First-principles data

Task: estimate the r²SCAN with HSE06 band edges result for a lithium atom occupying a zinc lattice site (Li_Zn) in ZnP₂S₆ in No. 15 (remark: further charges may be stable).
Answer: emission FWHM at 300 K for electron capture in charge state 0 0.48 eV

Task: estimate the r²SCAN with HSE06 band edges result for the oxygen self-interstitial (Oᵢ) in delafossite AgInO₂ in No. 166 (remark: further charges may be stable).
Answer: emission bandwidth at 300 K for hole capture by a center of charge 0 0.30 eV